GeBiSb3S7 (P3m1)
functional: rVV10
volume of the conventional unit cell: 297.5 Å³
number of formula units Z: 1
volume per atom: 24.79 Å³

CoGaGe (P4/nmm)
functional: r2SCAN meta-GGA
volume of the unit cell: 85.21 Å³
number of formula units Z: 2
volume per atom: 14.20 Å³

Ag2SeS (P-4m2)
functional: r2SCAN+rVV10
conventional cell volume (4 atoms): 94.08 Å³

PbZn7O8 (P3m1)
functional: r2SCAN meta-GGA
cell volume: 204.3 Å³
number of formula units Z: 1